r²SCAN run on YbHgSn in P63mc, (11-20) surface, ending in YbHgSn over YbHgSn finished: E_vac − EF = 3.94 eV
r²SCAN run on Sc3Zr2N4 in C2/m, (10-1) surface finished: E_vac − EF = 2.41 eV
r²SCAN run on TaNiIr in Pnma, (011) surface, no spin finished: E_vac − EF = 4.87 eV
r²SCAN run on orthorhombic Y3WB7(010) surface in Cmcm, top layer 2 B, then Y finished: E_vac − EF = 3.24 eV
r²SCAN run on tetragonal CoPd3Ni4(100) surface in I4/mmm, thickness t = 3.7 Å finished: E_vac − EF = 4.83 eV
r²SCAN+rVV10 run on monoclinic Nb2PdTe6(40-3) surface in C2/m finished: E_vac − EF = 4.95 eV
r²SCAN run on orthorhombic PrPt(110) surface in Cmcm, top layer Pt, then Pr finished: E_vac − EF = 3.73 eV
r²SCAN+D4 run on cubic Sr2AgBi(110) surface in Fm-3m, thickness t = 8.4 Å (remark: doubtful) finished: E_vac − EF = 2.93 eV
r²SCAN run on hexagonal Hf6FeGa2(10-10) surface in P-62m, top layer Hf, then Ga finished: E_vac − EF = 3.91 eV
r²SCAN run on Co2Cu5 in R-3m, (11-20) surface, 3.7 Å film finished: E_vac − EF = 4.39 eV
r²SCAN run on Ni2NbAl in Fm-3m, (111) surface, ending in half a plane of Al over Ni finished: E_vac − EF = 4.58 eV
r²SCAN run on trigonal MgAu2AgAl2(11-20) surface in P-3m1, thickness t = 9.0 Å finished: E_vac − EF = 4.59 eV
r²SCAN run on trigonal Sr3Al2NbO9(01-11) surface in P-3m1, top layer Al2NbO6, then Sr3O3 finished: E_vac − EF = 6.25 eV
r²SCAN run on tetragonal Zr2Pt2GaBi(112) surface in I-42d, top layer GaBi, then Pt finished: E_vac − EF = 4.81 eV
r²SCAN run on Mn2TaGa in Fm-3m, (210) surface finished: E_vac − EF = 4.06 eV
r²SCAN run on orthorhombic SrCo2Sn8(010) surface in Cccm, top layer 2 Sn, then 2 Sn and Sn finished: E_vac − EF = 4.19 eV